Task: estimate the WC result for SnC2N4 (space group Pn-3m).
Answer: lowest zone-centre optic mode frequency (negative when imaginary) -176.6 1/cm

Task: estimate the LDA result for Ba2 O6 Sb1 Tl1 (space group I4/m).
Answer: lowest zone-centre optic mode frequency (negative when imaginary) 47.26 1/cm

Q: What does GGA-PBEsol give for ordered Sc0.5Al0.5N (space group R-3m) (at p = 12 GPa)?
A: The lowest zone-centre optic mode frequency (negative when imaginary) is 243.7 1/cm, the direction-averaged optical dielectric constant is 8.039, the n∞ (orientational average) is 2.835 and the signed birefringence (nε − nω) is -0.022.

Q: What does GGA-PBEsol give for Cu1 Ga1 La1 (space group C2/m)?
A: The lowest zone-centre optic mode frequency (negative when imaginary) is 61.73 1/cm, the EPC constant λ is 0.731 and the mean free path of electrons at 300 K is 2.560 nm.

Task: estimate the GGA-PBEsol result for As3 Sb1 Sn2 Zn2 (space group C2) (ε_biax = -2.4% in the (001) plane, all other strains zero).
Answer: lowest zone-centre optic mode frequency (negative when imaginary) 46.15 1/cm

Task: estimate the HSE06 result for Pb2 Rh1 (space group I4/mcm).
Answer: lowest zone-centre optic mode frequency (negative when imaginary) 66.44 1/cm

Task: estimate the PET-MAD-S 1.6 (machine-learned potential) result for Al1 Li1 O4 Zn2 (space group I-42m).
Answer: lowest zone-centre optic mode frequency (negative when imaginary) 163.4 1/cm, mean κ_lat (T = 300 K) 25.12 W/(m K), lattice thermal conductivity κ⊥ (normal to c) at 300 K 25.29 W/(m K), c-axis lattice thermal conductivity at 300 K 24.78 W/(m K) and κl,avg (300 K, no isotope scattering) 27.52 W/(m K)

Q: What does r²SCAN give for Sr2GeO4 (space group P21/m)?
A: The lowest zone-centre optic mode frequency (negative when imaginary) is -33.22 1/cm, the direction-averaged optical dielectric constant is 3.076 and the n∞ (orientational average) is 1.754.

Q: What does GGA-PBEsol give for Ag2 Hg1 S4 Sn1 (space group I-42m)?
A: The lowest zone-centre optic mode frequency (negative when imaginary) is 27.11 1/cm.

Q: What does GGA-PBEsol give for WCo3Al2 (space group P4/mmm) (+0.75% biaxial strain in the (001) plane)?
A: The lowest zone-centre optic mode frequency (negative when imaginary) is 125.2 1/cm.

Task: estimate the r²SCAN result for Zn2STe (space group P3m1) (+3% uniaxial strain along [11-20], other dimensions held).
Answer: lowest zone-centre optic mode frequency (negative when imaginary) 37.54 1/cm

Q: What does HSE06 give for Cd1 Mg2 S2 Se4 Zn3 (space group P1) (-4.5% isotropic strain within the (100) plane)?
A: The lowest zone-centre optic mode frequency (negative when imaginary) is 48.86 1/cm.

Task: estimate the MACE-MPA-0 (machine-learned potential) result for WV3N4 (space group Pmm2).
Answer: lowest zone-centre optic mode frequency (negative when imaginary) 134.3 1/cm

Q: What does r²SCAN give for Cd3 S1 Te4 Zn2 (space group Cm) (ε_biax = -3.6% in the (010) plane, all other strains zero)?
A: The lowest zone-centre optic mode frequency (negative when imaginary) is 25.95 1/cm.

Q: What does BLYP give for NaHf2N3 (space group P-3m1) (+1% biaxial strain in the (0001) plane)?
A: The lowest zone-centre optic mode frequency (negative when imaginary) is 56.97 1/cm.

Task: estimate the SevenNet-0 (machine-learned potential) result for δ-WN (space group P-6m2) (-1% biaxial strain in the (10-10) plane).
Answer: lowest zone-centre optic mode frequency (negative when imaginary) 325.7 1/cm

Q: What does r²SCAN give for Cd1 Hg1 Te3 Zn1 (space group P3m1)?
A: The lowest zone-centre optic mode frequency (negative when imaginary) is 21.56 1/cm, the mean κ_lat (T = 300 K) is 1.755 W/(m K), the lattice thermal conductivity κ⊥ (normal to c) at 300 K is 1.902 W/(m K), the c-axis lattice thermal conductivity at 300 K is 1.460 W/(m K) and the κl,avg (300 K, no isotope scattering) is 1.769 W/(m K).

Q: What does PET-MAD-S 1.6 (machine-learned potential) give for MgB2SiO6 (space group R-3)?
A: The lowest zone-centre optic mode frequency (negative when imaginary) is 285.4 1/cm, the mean κ_lat (T = 300 K) is 22.39 W/(m K), the lattice thermal conductivity κ⊥ (normal to c) at 300 K is 26.25 W/(m K), the c-axis lattice thermal conductivity at 300 K is 14.65 W/(m K) and the κl,avg (300 K, no isotope scattering) is 23.00 W/(m K).

Q: What does AM05 give for Co2TaSi2 (space group I4/mmm)?
A: The lowest zone-centre optic mode frequency (negative when imaginary) is 133.1 1/cm.

Q: What does GFN1-xTB (tight binding) give for Al2 As5 Ga2 In1 (space group I-4m2) (ε_[110] = +1.5%, uniaxial)?
A: The lowest zone-centre optic mode frequency (negative when imaginary) is 29.00 1/cm.

Q: What does MACE-MPA-0 (machine-learned potential) give for Cu2 Ga1 S4 Ti1 (space group I-4)?
A: The lowest zone-centre optic mode frequency (negative when imaginary) is 69.89 1/cm.

Q: What does MACE-MPA-0 (machine-learned potential) give for WHfTiO6 (space group P1)?
A: The lowest zone-centre optic mode frequency (negative when imaginary) is 14.68 1/cm.

Q: What does PET-OMAD-S (machine-learned potential) give for As1 La1 Rh2 Si1 (space group I4mm)?
A: The lowest zone-centre optic mode frequency (negative when imaginary) is 115.0 1/cm.

Task: estimate the GGA-PBEsol result for Cd3IrAu2 (space group P4/mmm) (remark: doubtful: it relaxed to a cell whose proportions differ from the given one's by over 8%).
Answer: lowest zone-centre optic mode frequency (negative when imaginary) 47.56 1/cm

Q: What does GGA-PBEsol give for Cd1 La1 Sc1 Zn1 (space group F-43m)?
A: The lowest zone-centre optic mode frequency (negative when imaginary) is 88.31 1/cm.

Task: estimate the GGA-PBEsol result for BaYPd2Al4 (space group Amm2).
Answer: lowest zone-centre optic mode frequency (negative when imaginary) 76.47 1/cm, EPC constant λ 0.627 and mean free path of electrons at 300 K 3.785 nm

Task: estimate the LDA result for ordered Zn0.5Hg0.5Se (space group P21/m).
Answer: lowest zone-centre optic mode frequency (negative when imaginary) 23.99 1/cm

Task: estimate the SG4 result for Li1 Ni2 P2 (space group I4/mmm) (+3% isotropic strain within the (001) plane).
Answer: lowest zone-centre optic mode frequency (negative when imaginary) 139.7 1/cm

Q: What does GGA-PBEsol give for C1 Ge1 (space group R3m) (at the lattice parameters of SiC)?
A: The lowest zone-centre optic mode frequency (negative when imaginary) is 20.78 1/cm.

Q: What does r²SCAN give for zircon-type LuVO4 (space group I41/amd)?
A: The lowest zone-centre optic mode frequency (negative when imaginary) is 97.09 1/cm.

Q: What does HSE06 give for Ir1 Nb2 Pt5 (space group I4/mmm) (ε_[100] = -3%, uniaxial)?
A: The lowest zone-centre optic mode frequency (negative when imaginary) is 57.09 1/cm.

Q: What does r²SCAN give for Ag1 Cs1 F2 (space group R-3m)?
A: The lowest zone-centre optic mode frequency (negative when imaginary) is 62.75 1/cm, the direction-averaged optical dielectric constant is 2.228, the n∞ (orientational average) is 1.493 and the signed birefringence (nε − nω) is 0.007.